DFT results

formula	symmetry	theory	remark	result
Ta2ZrWGe2	I4mm, No. 107	HSE12s	-	unit-cell volume 208.4 Å³; number of formula units Z 2
RuTi	R-3m, No. 166	GGA-PBEsol	-	unit-cell volume (hexagonal axes, Z = 3) 84.62 Å³
SnLi2GeSe2S2	Fmm2, No. 42	r2SCAN meta-GGA	-	unit-cell volume 734.0 Å³; number of formula units Z 4
SnAlNaTeSe3	P1, No. 1	GGA-PBEsol	-	unit-cell volume 213.7 Å³; number of formula units Z 1
La3Cu4Si4	I-43m	GGA-PBEsol	-	unit-cell volume (Z = 2) 414.4 Å³
Cd7ZnSe8S8	R3	r2SCAN meta-GGA	-	unit-cell volume (hexagonal axes, 72 atoms) 1623 Å³
B4N3P	Cm, No. 8	GGA-PBEsol	-	unit-cell volume 116.3 Å³; number of atoms in the cell 16
VSe	Cmcm, No. 63	GGA-PBEsol	-	unit-cell volume (8 atoms) 134.3 Å³
SnO2	P21/c, No. 14	r2SCAN meta-GGA	-	unit-cell volume 286.6 Å³; number of formula units Z 8
Mg3Ga9Al2	Immm	r2SCAN meta-GGA	-	unit-cell volume (Z = 2) 509.0 Å³; volume per atom 18.18 Å³
MgGeP2O8	C2/m	SevenNet-0 (machine-learned potential)	-	unit-cell volume (Z = 2) 262.9 Å³
Ga4Au	Ccce, No. 68	GGA-PBE	-	unit-cell volume (20 atoms) 386.4 Å³
Pt	R-3m, No. 166	EAM (force field)	-	unit-cell volume (hexagonal axes, 9 atoms) 136.6 Å³
La4Ni3O10	I4/mmm	GGA-PBEsol	-	unit-cell volume (Z = 2) 396.1 Å³
Al4Be15O21	Cm, No. 8	HSE06 hybrid DFT	-	unit-cell volume 588.8 Å³; number of formula units Z 2
SnZn4Sc3Si	P-6, No. 174	r2SCAN meta-GGA	-	unit-cell volume (Z = 1) 159.0 Å³; volume per atom 17.66 Å³
ScAlB2O6	R-3, No. 148	r2SCAN meta-GGA	-	unit-cell volume (hexagonal axes, Z = 3) 267.6 Å³
W4SeS3Te4	Pm, No. 6	rVV10	-	unit-cell volume (12 atoms) 273.9 Å³
NbRuO4	Cmmm, No. 65	r2SCAN meta-GGA	doubtful	unit-cell volume (Z = 2) 135.4 Å³; volume per atom 11.28 Å³
PdIn	Pm-3m	GGA-PBEsol	-	unit-cell volume 34.22 Å³; number of formula units Z 1; volume per atom 17.11 Å³
Ge-II	-	HISS	-	unit-cell volume 73.12 Å³; number of atoms in the cell 4
RhBaSeO6	P312, No. 149	r2SCAN meta-GGA	-	unit-cell volume (9 atoms) 129.0 Å³; volume per atom 14.33 Å³
famatinite Cu3SbS4	I-42m, No. 121	r2SCAN meta-GGA	-	unit-cell volume 309.8 Å³; number of atoms in the cell 16
Hg2Cd2Se3Te	Pm, No. 6	PET-MAD-S 1.6 (machine-learned potential)	-	unit-cell volume 246.2 Å³; number of formula units Z 1; volume per atom 30.77 Å³
PdGdKO3	C2/m, No. 12	GGA-PBEsol	-	unit-cell volume 355.6 Å³; number of formula units Z 4
V3Cr2Se6	C2/m, No. 12	r2SCAN meta-GGA	-	unit-cell volume (Z = 2) 424.4 Å³
CsSbO2	P21/m, No. 11	HSE06+D3	-	unit-cell volume (Z = 2) 181.3 Å³; volume per atom 22.66 Å³
InAg2MgBa	I-4m2, No. 119	GGA-PBEsol	-	unit-cell volume (10 atoms) 256.0 Å³
RhPSe	P213	r2SCAN meta-GGA	-	unit-cell volume 197.8 Å³; number of formula units Z 4; volume per atom 16.48 Å³
La2NiSi	Amm2	r2SCAN meta-GGA	-	unit-cell volume 193.4 Å³; number of formula units Z 2
Bi3V3N8	Pm	GGA-PBE	-	unit-cell volume (Z = 1) 244.6 Å³
Hf2Ta2CN3	Pmmm	r2SCAN meta-GGA	-	unit-cell volume (8 atoms) 90.20 Å³; volume per atom 11.27 Å³